Calculated properties

r2SCAN run on Ca2MgRh4Sb3 (P-4m2) finished: unscreened plasma energy of free electrons = 3.47 eV, least unscreened plasma energy over polarisations = 3.24 eV, lowest plasmon = 15.10 eV, plasmonic quality −ε1/ε2 at 633 nm = 0.19, sunlight absorbed by an opaque piece = 42 %, daylight through a 10 nm film = 32 %